First-principles data

TlCu$_{2}$PdBr$_{8}$ (space group P2/m, #10) was studied in r2SCAN+rVV10, where its sizes of spin moments (with spin-orbit coupling, Cu) equals 0.28 μB.

The (100) surface of TaNiGe (space group Pnma) (6.2 Å film) was studied in HSE06, where its work function equals 4.80 eV.

Within r2SCAN with HSE06 band edges, As on Dy's site in Dy2O3 (space group Ia-3) (site 8a at 0 0 0, in the growth that favours it most) is found to have a formation energy with Fermi level at valence band top (charge +2) of -3.23 eV, a formation energy with Fermi level at valence band top (charge +1) of -0.25 eV, a formation energy with Fermi level at valence band top (charge 0) of 1.64 eV, a formation energy with Fermi level at valence band top (charge -1) of 6.40 eV and a formation energy with Fermi level at valence band top (charge -2) of 10.30 eV.

Within r2SCAN+rVV10, Ag$_{2}$IF·H$_{2}$O (space group P2$_{1}$, #4) is found to have an elastic constant (C11) of 43.4 GPa, an elastic constant (C12) of 35.5 GPa, an elastic constant (C13) of 26.6 GPa, an elastic constant (C22) of 68.8 GPa, an elastic constant (C23) of 33.0 GPa and an elastic constant (C33) of 45.8 GPa.